Ga₃Ge₂ [No. 166] / HSE (remark: doubtful: it relaxed to a cell whose proportions differ from the given one's by over 8%) / cell volume (hexagonal axes) 294.3 Å³ / number of atoms in the cell 15
Ir₄Zn₃Sn [No. 139] / SCAN+rVV10 / unit cell volume (Z = 2) 222.9 Å³
NbZrInC [No. 164] / r²SCAN / unit-cell volume (8 atoms) 136.5 Å³ / volume per atom 17.06 Å³
Co₃Cu [No. 194] / PET-OMat-S (machine-learned potential) / unit-cell volume (8 atoms) 88.79 Å³
K4NaF5 [R-3m] / r²SCAN / volume of the conventional unit cell (hexagonal axes) 520.8 Å³ / number of formula units Z 3
Ca₃Nb₂S₇ [No. 36] / r²SCAN+rVV10 / cell volume (Z = 4) 1044 Å³
w-InN / MS2 / cell volume (Z = 2) 62.11 Å³ / volume per atom 15.53 Å³
Y₂ZnSi [No. 11] / r²SCAN / unit-cell volume 183.3 Å³ / number of formula units Z 2
CsTa(AsO₄)₂ [No. 12] / r²SCAN / unit-cell volume (Z = 2) 431.0 Å³
YMgCo₂Ni₂ [No. 44] / r²SCAN / cell volume V (12 atoms) 171.8 Å³
PdAgO₂ [No. 53] / HSE12s+SOC / unit cell volume (8 atoms) 105.9 Å³
TbNi₃As₂ [No. 12] / r²SCAN / volume of the conventional unit cell 529.6 Å³ / number of atoms in the cell 36
RbCuBr₂ [No. 140] / r²SCAN+rVV10 / cell volume (16 atoms) 508.0 Å³
Cu₂MnIn [No. 225] / GGA-PBE / unit cell volume 238.9 Å³ / number of formula units Z 4
Mn₄SeTe₃ [No. 99] / rev-vdW-DF2 / volume of the unit cell 199.0 Å³ / number of formula units Z 1
Ti₁₂W₁₆C₁₉ [No. 160] / r²SCAN / volume of the unit cell (hexagonal axes, Z = 3) 1605 Å³ / volume per atom 11.38 Å³
HgCdSTe [P3m1] / MACE-MPA-0 (machine-learned potential) / unit cell volume 126.8 Å³ / number of formula units Z 1
Zr₂Ni₂SnSb [No. 122] / r²SCAN / volume of the conventional unit cell (Z = 4) 456.2 Å³ / volume per atom 19.01 Å³
Mg₈Mo₁₆O₃₁F [No. 8] / r²SCAN+U / unit cell volume (Z = 2) 1362 Å³
SrCoNiP₂ [No. 119] / MACE-MPA-0 (machine-learned potential) / unit-cell volume (Z = 2) 169.5 Å³
PtPd₂TiSi₄ [No. 6] / GGA-PBE / unit cell volume 121.9 Å³ / number of atoms in the cell 8 / volume per atom 15.24 Å³
CoGa₄Al [No. 140] / r²SCAN / cell volume V (Z = 4) 368.2 Å³
HgIn₂Te₄ [No. 121] / HSEsol / unit cell volume 479.1 Å³ / number of atoms in the cell 14
LaP₂O₄I [No. 123] / GGA-PBEsol / volume of the conventional unit cell 120.3 Å³ / number of formula units Z 1 / volume per atom 15.04 Å³
CsBrF₂ [No. 166] / vdW-DF-C09 / cell volume V (hexagonal axes) 268.0 Å³ / number of atoms in the cell 12 / volume per atom 22.33 Å³
Ga3AlSeS5 [Cm] / r²SCAN / conventional cell volume (20 atoms) 448.7 Å³
HfV₂Mo₃Si₃ [No. 38] / BEEF-vdW / unit cell volume (Z = 2) 270.1 Å³
Cs2Hg3Ti2S8 [P-1] / GGA-PBEsol / unit cell volume (15 atoms) 410.5 Å³
NaHTa₂O₆ [No. 146] / SevenNet-l3i5 (machine-learned potential) / unit cell volume (hexagonal axes, 30 atoms) 383.0 Å³
NbS₂ [No. 136] / LDA / conventional cell volume 117.0 Å³ / number of atoms in the cell 6 / volume per atom 19.50 Å³
LiAuBr₂ [No. 166] / r²SCAN / unit cell volume (hexagonal axes, Z = 3) 271.9 Å³
Nb₃V₃Si₂ [No. 155] / r²SCAN / conventional cell volume (hexagonal axes, 24 atoms) 354.7 Å³ / volume per atom 14.78 Å³